MnRu (P-6m2) | DFT-r2SCAN | unit-cell volume (2 atoms) 27.12 Å³